1. InScAl₆N₈ (space group No. 156): r2SCAN meta-GGA (remark: doubtful: two programs disagree under PBEsol) c-axis lattice thermal conductivity at 300 K 15.61 W m⁻¹ K⁻¹
2. CsPdScCl6 (space group P312): r2SCAN+rVV10 saturation magnetisation μ_0M_s 0.083 T